## hexagonal GaN(10-10)/SiO$_{2}$(001) [P4$_{1}$2$_{1}$2] stack
r²SCAN+rVV10 with HSE06 band edges results
E$_{v}$(GaN) - E$_{v}$(SiO$_{2}$): 1.65 eV
E$_{c}$(GaN) - E$_{c}$(SiO$_{2}$): -2.71 eV
experiment: the interface of GaN with SiO2: valence band offset = 2 eV (GaN's edge is the higher, MBE film, in situ XPS/UPS), conduction band offset = 3.6 eV (SiO2's edge is the higher, MBE film, in situ XPS/UPS)

## P212121 BeO2H2(001) on Fm-3m PbTe(110), fit 3
r²SCAN+rVV10 with HSE06 band edges results
E$_{v}$(BeO$_{2}$H$_{2}$) - E$_{v}$(PbTe): -4.22 eV
E$_{c}$(BeO$_{2}$H$_{2}$) - E$_{c}$(PbTe): 2.99 eV

## tetragonal GeO$_{2}$(100)/tetragonal BaWO$_{4}$(101) stack
r²SCAN+rVV10 with HSE06 band edges results
E$_{v}$(GeO$_{2}$) - E$_{v}$(BaWO$_{4}$): -2.95 eV
E$_{c}$(GeO$_{2}$) - E$_{c}$(BaWO$_{4}$): -5.41 eV

## Fm-3m SrO(100) on F-43m InP(100)
r²SCAN+rVV10 with HSE06 band edges results
E$_{v}$(SrO) - E$_{v}$(InP): -2.11 eV
E$_{c}$(SrO) - E$_{c}$(InP): 1.28 eV

## rhombohedral RbIO$_{3}$(11-20)/tetragonal AlGaAs$_{2}$(112) [zincblende (110)] stack
r²SCAN+rVV10 with HSE06 band edges results
E$_{v}$(RbIO$_{3}$) - E$_{v}$(AlGaAs$_{2}$): -2.85 eV
E$_{c}$(RbIO$_{3}$) - E$_{c}$(AlGaAs$_{2}$): -1.02 eV

## orthorhombic PbZrO$_{3}$(001)/cubic AlP(100) stack
r²SCAN+rVV10 with HSE06 band edges results
E$_{v}$(PbZrO$_{3}$) - E$_{v}$(AlP): -1.83 eV
E$_{c}$(PbZrO$_{3}$) - E$_{c}$(AlP): -0.56 eV

## hexagonal BN(0001)/orthorhombic SnS(100) stack
r²SCAN+rVV10 with HSE06 band edges results
E$_{v}$(BN) - E$_{v}$(SnS): -2.12 eV
E$_{c}$(BN) - E$_{c}$(SnS): 2.17 eV

## R-3m RbLuS2(0001) on R-3m BaSiF6(11-20)
r²SCAN+rVV10 with HSE06 band edges results
E$_{v}$(RbLuS$_{2}$) - E$_{v}$(BaSiF$_{6}$): 8.19 eV
E$_{c}$(RbLuS$_{2}$) - E$_{c}$(BaSiF$_{6}$): 1.10 eV

## cubic C(110)/trigonal SrZn$_{2}$P$_{2}$(0001) stack
r²SCAN+rVV10 with HSE06 band edges results
E$_{v}$(C) - E$_{v}$(SrZn$_{2}$P$_{2}$): -0.70 eV
E$_{c}$(C) - E$_{c}$(SrZn$_{2}$P$_{2}$): 3.16 eV

## tetragonal LaOF(001)/orthorhombic SrSnO$_{3}$(010) stack
r²SCAN+rVV10 with HSE06 band edges results
E$_{v}$(LaOF) - E$_{v}$(SrSnO$_{3}$): 0.92 eV
E$_{c}$(LaOF) - E$_{c}$(SrSnO$_{3}$): 3.74 eV

## tetragonal SrMoO$_{4}$(001)/monoclinic As$_{2}$Te$_{3}$(001) stack
r²SCAN+rVV10 with HSE06 band edges results
E$_{v}$(SrMoO$_{4}$) - E$_{v}$(As$_{2}$Te$_{3}$): -3.29 eV
E$_{c}$(SrMoO$_{4}$) - E$_{c}$(As$_{2}$Te$_{3}$): 1.23 eV

## hexagonal CdSe(10-10)/monoclinic V$_{2}$O$_{5}$(001) stack
r²SCAN+rVV10 with HSE06 band edges results
E$_{v}$(CdSe) - E$_{v}$(V$_{2}$O$_{5}$): 2.22 eV
E$_{c}$(CdSe) - E$_{c}$(V$_{2}$O$_{5}$): 0.84 eV

## P-4m2 InGaSb2(100) [zincblende (110)] on Cmc21 Bi2SiO5(110)
r²SCAN+rVV10 with HSE06 band edges results
E$_{v}$(InGaSb$_{2}$) - E$_{v}$(Bi$_{2}$SiO$_{5}$): 3.07 eV

## tetragonal YVO$_{4}$(100)/tetragonal TbVO$_{4}$(100) stack
r²SCAN+rVV10 with HSE06 band edges results
remark: 4f levels left out
E$_{v}$(YVO$_{4}$) - E$_{v}$(TbVO$_{4}$): -0.0130 eV
E$_{c}$(YVO$_{4}$) - E$_{c}$(TbVO$_{4}$): -0.0142 eV

## cubic RuS$_{2}$(100)/tetragonal SnO(001) stack
r²SCAN+rVV10 with HSE06 band edges results
E$_{v}$(RuS$_{2}$) - E$_{v}$(SnO): -0.50 eV
E$_{c}$(RuS$_{2}$) - E$_{c}$(SnO): 1.01 eV

## Fm-3m KI(100) on R-3c AlF3(01-12)
r²SCAN+rVV10 with HSE06 band edges results
E$_{v}$(KI) - E$_{v}$(AlF$_{3}$): 5.35 eV
E$_{c}$(KI) - E$_{c}$(AlF$_{3}$): -0.690 eV